PbWF₅ [C2/c] by HSE06 => maximum absolute site-projected moment within W spheres 1.47 Bohr magnetons
CuSiF₆·4H₂O [P2₁/c] by HSE06 => maximum absolute site-projected moment within Cu spheres 0.81 Bohr magnetons
CaYTi₂O₆ [Pc] by HSE06 => maximum absolute site-projected moment within Ti spheres 0.63 Bohr magnetons
Tl₃PdF₆ [I4/m] by HSE06 => maximum absolute site-projected moment within Pd spheres 0.60 Bohr magnetons, maximum absolute site-projected moment within F spheres 0.11 Bohr magnetons
Mn₃Fe₂Sb(PO₄)₆ [P1] by HSE06 => maximum absolute site-projected moment within Fe spheres 3.47 Bohr magnetons, maximum absolute site-projected moment within Mn spheres 3.31 Bohr magnetons
Ba₂NiPdO₅ [Cmc2₁] by HSE06 => maximum absolute site-projected moment within Ni spheres 1.71 Bohr magnetons, maximum absolute site-projected moment within O spheres 0.20 Bohr magnetons, maximum absolute site-projected moment within Pd spheres 0.19 Bohr magnetons
MnFe3(PO4)4 [Pmn21] by HSE06 => maximum absolute site-projected moment within Fe spheres 4.02 Bohr magnetons, maximum absolute site-projected moment within Mn spheres 3.28 Bohr magnetons
Cs3TlV2Br9 [C2/m] by HSE06 => maximum absolute site-projected moment within V spheres 2.52 Bohr magnetons
Na₃UCl₇ [P1] by HSE06 => maximum absolute site-projected moment within U spheres 1.87 Bohr magnetons
Tl₂Ag(CO₃)₂ [C2/m] by HSE06 => maximum absolute site-projected moment within Ag spheres 0.44 Bohr magnetons
NaO₂ [Pbca] by HSE06 => maximum absolute site-projected moment within O spheres 0.32 Bohr magnetons
CsNiGaF₆ [P312] by HSE06 => maximum absolute site-projected moment within Ni spheres 1.76 Bohr magnetons
CeAl₂AmO₆ [Imm2] by HSE06 => maximum absolute site-projected moment within Am spheres 5.51 Bohr magnetons, maximum absolute site-projected moment within Ce spheres 0.94 Bohr magnetons
Mn₂Fe₃Sn(PO₄)₆ [P1] by HSE06 => maximum absolute site-projected moment within Mn spheres 4.26 Bohr magnetons, maximum absolute site-projected moment within Fe spheres 4.03 Bohr magnetons
KRhO3 [R-3] by HSE06 => maximum absolute site-projected moment within Rh spheres 0.82 Bohr magnetons
Mn₂Am₂O₇ [Fd3̄m] by HSE06 => maximum absolute site-projected moment within Am spheres 5.19 Bohr magnetons, maximum absolute site-projected moment within Mn spheres 2.96 Bohr magnetons
K4UNb3O12 [Im-3m] by HSE06 => maximum absolute site-projected moment within U spheres 0.87 Bohr magnetons
NiV3(PO4)4 [Pm] by HSE06 => maximum absolute site-projected moment within Ni spheres 1.71 Bohr magnetons, maximum absolute site-projected moment within V spheres 1.53 Bohr magnetons
MgCoGeO₄ [Imma] by HSE06 => maximum absolute site-projected moment within Co spheres 2.60 Bohr magnetons
PbFeF₅ [C2/c] by HSE06 => maximum absolute site-projected moment within Fe spheres 4.07 Bohr magnetons, maximum absolute site-projected moment within F spheres 0.10 Bohr magnetons
SrCoO₃ [Cmc2₁] by HSE06 => maximum absolute site-projected moment within Co spheres 2.58 Bohr magnetons, maximum absolute site-projected moment within O spheres 0.19 Bohr magnetons; vs experiment: SrCoO3 (cubic perovskite, Pm-3m): ordered moment = 2.5 μB (single crystal, for Co, high-pressure synthesis)
AgCu₃F₇ [P1̄] by HSE06 => maximum absolute site-projected moment within Cu spheres 0.82 Bohr magnetons
CdPdRh₂O₆ [Cmmm] by HSE06 => maximum absolute site-projected moment within Rh spheres 0.46 Bohr magnetons, maximum absolute site-projected moment within Pd spheres 0.21 Bohr magnetons, maximum absolute site-projected moment within O spheres 0.17 Bohr magnetons
MnF₂·2H₂O [C2/m] by HSE06 => maximum absolute site-projected moment within Mn spheres 4.28 Bohr magnetons
CsCoMnCl6 [C2] by HSE06 => maximum absolute site-projected moment within Mn spheres 3.75 Bohr magnetons, maximum absolute site-projected moment within Co spheres 2.67 Bohr magnetons
LaAg₂CuF₈ [P1̄] by HSE06 => maximum absolute site-projected moment within Cu spheres 0.79 Bohr magnetons, maximum absolute site-projected moment within Ag spheres 0.33 Bohr magnetons
LaAg₆F₁₂ [R3̄] by HSE06 => maximum absolute site-projected moment within Ag spheres 0.33 Bohr magnetons, maximum absolute site-projected moment within F spheres 0.13 Bohr magnetons
Rb₂K₃WO₆ [C2/m] by HSE06 => maximum absolute site-projected moment within O spheres 0.25 Bohr magnetons
C26H26Br2CuN6O2S2 [P-1] by HSE06 => maximum absolute site-projected moment within Cu spheres 0.75 Bohr magnetons
Sr₂CoMnO₆ [I4/mmm] by HSE06 => maximum absolute site-projected moment within Co spheres 2.79 Bohr magnetons, maximum absolute site-projected moment within Mn spheres 2.77 Bohr magnetons, maximum absolute site-projected moment within O spheres 0.20 Bohr magnetons
TlBi₂CrO₆ [R3] by HSE06 => maximum absolute site-projected moment within Cr spheres 2.48 Bohr magnetons
Pb2MnPuO6 [C2/m] by HSE06 => maximum absolute site-projected moment within Mn spheres 3.33 Bohr magnetons, maximum absolute site-projected moment within Pu spheres 2.68 Bohr magnetons, maximum absolute site-projected moment within O spheres 0.14 Bohr magnetons